DFT results

Task: estimate the r²SCAN+U result for BaFeSi4O10 (P21212).
Answer: percent change of axes for 1 percent of volume (a) 0.37, percent change of axes for 1 percent of volume (b) 0.16 and percent change of axes for 1 percent of volume (c) 0.47

Task: estimate the DFT-r2SCAN result for D024 HfPt3.
Answer: percent change of axes for 1 percent of volume (a) 0.33 and percent change of axes for 1 percent of volume (c) 0.33

Task: estimate the DFT-r2SCAN result for barium strontium oxide (BaSr4O5) (C2/m).
Answer: percent change of axes for 1 percent of volume (a) 0.32, percent change of axes for 1 percent of volume (b) 0.34 and percent change of axes for 1 percent of volume (c) 0.33

Task: estimate the r²SCAN+U+rVV10 result for vanadyl hydroxide (C2/c).
Answer: percent change of axes for 1 percent of volume (a) 0.43, percent change of axes for 1 percent of volume (b) 0.26 and percent change of axes for 1 percent of volume (c) 0.21

Q: What does r²SCAN+U give for nickel cobalt oxide (Ni2Co3O8) (P-1) (remark: In frozen waves, with the same functional and other k-points, the mode nearest to the one at 129 cm⁻¹ lies at 149, so that frequency is doubtful)?
A: The percent change of axes for 1 percent of volume (a) is 0.28, the percent change of axes for 1 percent of volume (b) is 0.46 and the percent change of axes for 1 percent of volume (c) is 0.48.

Q: What does r²SCAN+rVV10 give for chalcopyrite copper gallium telluride?
A: The percent change of axes for 1 percent of volume (a) is 0.34 and the percent change of axes for 1 percent of volume (c) is 0.33.

Task: estimate the DFT-r2SCAN result for yttrium indium oxide (Pnma).
Answer: percent change of axes for 1 percent of volume (a) 0.13, percent change of axes for 1 percent of volume (b) 0.61 and percent change of axes for 1 percent of volume (c) 0.27

Task: estimate the r²SCAN+rVV10 result for Ge4TeSe3 (R3m).
Answer: percent change of axes for 1 percent of volume (a) 0.06 and percent change of axes for 1 percent of volume (c) 0.87

Q: What does r²SCAN+U give for barium nickel oxide (Ba3NiO4) (R-3)?
A: The percent change of axes for 1 percent of volume (a) is 0.26 and the percent change of axes for 1 percent of volume (c) is 0.49.

Q: What does DFT-r2SCAN give for BaSr2GaO4F (I4/mcm)?
A: The percent change of axes for 1 percent of volume (a) is 0.37 and the percent change of axes for 1 percent of volume (c) is 0.25.

Task: estimate the r²SCAN+rVV10 result for tin(II) monofluorophosphate (P2_1/c).
Answer: percent change of axes for 1 percent of volume (a) 0.14, percent change of axes for 1 percent of volume (b) 0.39 and percent change of axes for 1 percent of volume (c) 0.51

Q: What does DFT-r2SCAN give for praseodymium aluminum borate (C2/c)?
A: The percent change of axes for 1 percent of volume (a) is 0.39, the percent change of axes for 1 percent of volume (b) is 0.20 and the percent change of axes for 1 percent of volume (c) is 0.49.